Calculated properties

| crystal | space group | functional | average Bader charge of Na [e] | average Bader charge of Sc [e] | average Bader charge of U [e] | average Bader charge of N [e] |
|---|---|---|---|---|---|---|
| Na4ScU3N8 | R-3m | r2SCAN | 0.84 | 1.93 | 2.43 | -1.58 |